Computed values

Crystal, Space group, Theory, Remark, Result
MgPd2In2, P4/mbm, r2SCAN, -, hull distance 59 meV atom⁻¹; cohesion energy 3.50 eV/atom; DOS at EF 0.21 per eV per atom; Sommerfeld parameter γ from the bare DOS at EF 2.40 mJ/(mol K²); volumetric mass density 8.33 g/cm³
amorphous Ge35Se48Te17, -, r2SCAN+rVV10, a learned potential made the glass, lattice vibrational entropy at 300 K 4.99 k_B per atom; E_ZPE 26.3 meV atom⁻¹
rhombohedral CrMn3O6, R-3, r2SCAN+U, -, heat capacity at constant volume (50 K) 16 J/(mol K); heat capacity at constant volume (100 K) 62 J/(mol K); heat capacity at constant volume (200 K) 144 J/(mol K); heat capacity at constant volume (298 K) 188 J/(mol K); heat capacity at constant volume (600 K) 231 J/(mol K); heat capacity at constant volume (1000 K) 242 J/(mol K)
Ba3MgRu2O9, P63/mmc, r2SCAN, -, phonon entropy at 50 K 27 J/(mol K); phonon entropy at 100 K 96 J/(mol K); phonon entropy at 200 K 231 J/(mol K); phonon entropy at 298 K 340 J/(mol K); phonon entropy at 600 K 572 J/(mol K); phonon entropy at 1000 K 754 J/(mol K)